DFT results

## wurtzite indium nitride
DFT (PBE) results
conventional cell volume (Z = 2): 65.30 Å³

## V₄Pt₃Co (space group P4/mmm)
SevenNet-0 (machine-learned potential) results
conventional cell volume (Z = 1): 113.6 Å³
volume per atom: 14.20 Å³

## Ta5Pd (space group C2/m)
EAM (force field) results
conventional cell volume (12 atoms): 214.9 Å³

## Li3GaAl2O6 (space group C2/m)
PBE+D3(BJ) results
conventional cell volume: 202.1 Å³
number of formula units Z: 2